crystal, symmetry, case, lab value, functional, result
Cr, Im-3m, -, "cohesive energy 4.12 eV per atom (sublimation energy), Sommerfeld coefficient 1.4 mJ/(mol K²) (bcc), density 7.19 g/cm³ (at STP)", r²SCAN, energy above hull 0.0 meV/atom; cohesive energy 3.49 eV/atom; states at Fermi level 0.10 per eV per atom; unenhanced Sommerfeld coefficient 0.24 mJ/(mol K²); density 6.65 g/cm³
cubic RhPdNb6, "Pm-3, No. 200", -, -, PBEsol+DMFT, electronic heat capacity coefficient γ 16.128 mJ/(mol K²)
Tl2CS3, C2/c, -, Tl2CS3 (phase not stated): heat capacity 136.5 J/(mol K) (298 K), r²SCAN+rVV10, isochoric heat capacity (50 K) 67.8 J/(mol K); isochoric heat capacity (100 K) 93.0 J/(mol K); isochoric heat capacity (200 K) 115.2 J/(mol K); isochoric heat capacity (298 K) 126.6 J/(mol K); isochoric heat capacity (600 K) 141.6 J/(mol K); isochoric heat capacity (1000 K) 146.4 J/(mol K)
cubic V6AsP, "Pm-3, No. 200", "double counting: fixed, bands: pbesol, kelvin: 600", -, PBEsol+DMFT at 600 K with a fixed double counting, "magnetic ions' share of the states at the poorer edge of the gap by DMFT, taken as 0 if there is no gap or a wide band sets it 0.00 %; electronic heat capacity coefficient by DMFT 11.2 mJ/(mol K²)"
BaRu2O6, P-31m, -, -, r²SCAN, volume at 300 K 15.04 Å³/atom; density at 300 K 5.34 g/cm³; static bulk modulus 90 GPa; bulk modulus at 0 K 89 GPa; bulk modulus at 300 K 88 GPa; heat capacity at constant pressure at 300 K 172.8 J/(mol K)
monoclinic Ag2CoLa4, "C2/m, No. 12", -, -, r²SCAN, energy above hull 63 meV/atom; cohesive energy 3.86 eV/atom; states at Fermi level 0.74 per eV per atom; unenhanced Sommerfeld coefficient 12.11 mJ/(mol K²); density 6.81 g/cm³
orthorhombic Pt2Nb, "Immm, No. 71", -, -, PBEsol+DMFT, electronic heat capacity coefficient γ 3.981 mJ/(mol K²)
trigonal MnNiAsO6, "P-31c, No. 163", -, -, r²SCAN+U, energy above hull 84 meV/atom; states at Fermi level 0.38 per eV per atom; unenhanced Sommerfeld coefficient 8.01 mJ/(mol K²); density 5.46 g/cm³
Fe13Ni3, Amm2, -, -, r²SCAN, energy above hull 15 meV/atom; cohesive energy 4.70 eV/atom; states at Fermi level 0.67 per eV per atom; unenhanced Sommerfeld coefficient 25.4 mJ/(mol K²); density 8.07 g/cm³
tetragonal AlAgZr6, "I4/mmm, No. 139", -, -, r²SCAN, energy above hull 89 meV/atom; cohesive energy 5.18 eV/atom; states at Fermi level 1.14 per eV per atom; unenhanced Sommerfeld coefficient 21.52 mJ/(mol K²); density 6.51 g/cm³
tetragonal Ga3Ir4Y2Ge, "P-4m2, No. 115", -, -, r²SCAN, energy above hull 39 meV/atom; cohesive energy 5.71 eV/atom; states at Fermi level 0.47 per eV per atom; unenhanced Sommerfeld coefficient 11.1 mJ/(mol K²); density 11.37 g/cm³; formation energy with spin-orbit coupling -0.780 eV/atom
cubic Ag3GeO4, "P-43n, No. 218", -, -, r²SCAN, energy above hull 21 meV/atom; cohesive energy 3.74 eV/atom; states at Fermi level 0.34 per eV per atom; unenhanced Sommerfeld coefficient 6.40 mJ/(mol K²); density 6.98 g/cm³
rock-salt PaP, -, -, -, r²SCAN, energy above hull 0.0 meV/atom; cohesive energy 6.34 eV/atom; states at Fermi level 0.81 per eV per atom; unenhanced Sommerfeld coefficient 3.82 mJ/(mol K²); density 9.82 g/cm³; formation energy with spin-orbit coupling -1.496 eV/atom
Ca5Pt2Sb, I4/mcm, -, -, r²SCAN, energy above hull 12 meV/atom; cohesive energy 4.01 eV/atom; states at Fermi level 0.55 per eV per atom; unenhanced Sommerfeld coefficient 10.32 mJ/(mol K²); density 5.37 g/cm³; formation energy with spin-orbit coupling -0.947 eV/atom
EuBi3O4Cl3, I4mm, -, -, r²SCAN+rVV10, energy above hull 11 meV/atom; cohesive energy 4.18 eV/atom; states at Fermi level 0.40 per eV per atom; unenhanced Sommerfeld coefficient 10.4 mJ/(mol K²); density 7.71 g/cm³; formation energy with spin-orbit coupling -1.766 eV/atom
rhombohedral MoNa2Br6, "R-3, No. 148", "-4.5% uniaxial deformation along [11-20], cell otherwise fixed", -, PBEsol+DMFT, electronic heat capacity coefficient γ 103.41 mJ/(mol K²)
tetragonal Mo4NbAl3, "P4/mmm, No. 123", -, -, PBEsol+DMFT, electronic heat capacity coefficient γ 12.016 mJ/(mol K²)
orthorhombic Sm2SiO4Te, "Pbcm, No. 57", -, -, r²SCAN, isochoric heat capacity (50 K) 37.6 J/(mol K); isochoric heat capacity (100 K) 80.0 J/(mol K); isochoric heat capacity (200 K) 128.0 J/(mol K); isochoric heat capacity (298 K) 152.8 J/(mol K); isochoric heat capacity (600 K) 183.2 J/(mol K); isochoric heat capacity (1000 K) 192.8 J/(mol K)
hexagonal NiFe, "P-6m2, No. 187", -, "NiFe (tetrataenite, P4/mmm): density 8.275 g/cm³ (calculated from cell)", r²SCAN, energy above hull 122 meV/atom; cohesive energy 4.64 eV/atom; states at Fermi level 0.65 per eV per atom; unenhanced Sommerfeld coefficient 3.04 mJ/(mol K²); density 8.55 g/cm³
trigonal W2NbSe4Te2, "P3m1, No. 156", -, -, PBEsol+DMFT, electronic heat capacity coefficient γ 23.508 mJ/(mol K²)
rhombohedral CoCO3, "R-3c, No. 167", -, heat capacity 80.1 J/(mol K) (298 K), r²SCAN+U, isochoric heat capacity (50 K) 7.5 J/(mol K); isochoric heat capacity (100 K) 30.5 J/(mol K); isochoric heat capacity (200 K) 60.0 J/(mol K); isochoric heat capacity (298 K) 76.5 J/(mol K); isochoric heat capacity (600 K) 102.5 J/(mol K); isochoric heat capacity (1000 K) 115.0 J/(mol K)
orthorhombic Sn2HfGeO8, "Cmmm, No. 65", -, -, r²SCAN, lowest optical phonon at the zone centre (negative if imaginary) 99.58 cm⁻¹; mean linear thermal expansion coefficient at 300 K 3.269 10⁻⁶/K; mean Grüneisen parameter at 300 K 0.807; heat capacity at constant pressure at 300 K 220.9 J/(mol K); entropy at 298.15 K 206.5 J/(mol K)
tetragonal Pt2Zr3, "P4/mbm, No. 127", -, -, r²SCAN, energy above hull 55 meV/atom; cohesive energy 6.61 eV/atom; states at Fermi level 0.97 per eV per atom; unenhanced Sommerfeld coefficient 11.40 mJ/(mol K²); density 11.07 g/cm³; formation energy with spin-orbit coupling -0.921 eV/atom
La2Y2Si2O, I4/mmm, -, -, r²SCAN, energy above hull 0.0 meV/atom; cohesive energy 5.52 eV/atom; states at Fermi level 0.43 per eV per atom; unenhanced Sommerfeld coefficient 7.14 mJ/(mol K²); density 5.16 g/cm³
Ca2IrZn7, P-4m2, -, -, r²SCAN, energy above hull 65 meV/atom; cohesive energy 2.44 eV/atom; states at Fermi level 0.36 per eV per atom; unenhanced Sommerfeld coefficient 8.5 mJ/(mol K²); density 6.74 g/cm³; formation energy with spin-orbit coupling -0.272 eV/atom
monoclinic AlKF4, "P21/m, No. 11", -, -, r²SCAN, vibrational entropy (50 K) 10.2 J/(mol K); vibrational entropy (100 K) 35.4 J/(mol K); vibrational entropy (200 K) 89.4 J/(mol K); vibrational entropy (298 K) 133.2 J/(mol K); vibrational entropy (600 K) 225.6 J/(mol K); vibrational entropy (1000 K) 299.4 J/(mol K)
rhombohedral Rh3CoS8, "R-3m, No. 166", -, -, PBEsol+DMFT, electronic heat capacity coefficient γ 22.79 mJ/(mol K²)
orthorhombic AgCoW2, "Pmm2, No. 25", under an applied pressure of 6 GPa, -, PBEsol+DMFT, electronic heat capacity coefficient γ 9.808 mJ/(mol K²)
orthorhombic Ni2S, "Cmcm, No. 63", -, -, PBEsol+DMFT, electronic heat capacity coefficient γ 11.961 mJ/(mol K²)
orthorhombic Ag2Y3, "Pbam, No. 55", -, -, r²SCAN, energy above hull 32 meV/atom; cohesive energy 3.85 eV/atom; states at Fermi level 0.78 per eV per atom; unenhanced Sommerfeld coefficient 9.15 mJ/(mol K²); density 6.08 g/cm³
tetragonal CuPt3La2Sb4, "P-4m2, No. 115", -, -, r²SCAN, energy above hull 66 meV/atom; cohesive energy 4.79 eV/atom; states at Fermi level 0.28 per eV per atom; unenhanced Sommerfeld coefficient 6.6 mJ/(mol K²); density 10.3 g/cm³; formation energy with spin-orbit coupling -0.876 eV/atom
triclinic Zn4Cu2Ni5, "P-1, No. 2", -, -, r²SCAN, energy above hull 76 meV/atom; cohesive energy 3.47 eV/atom; states at Fermi level 0.57 per eV per atom; unenhanced Sommerfeld coefficient 14.9 mJ/(mol K²); density 8.95 g/cm³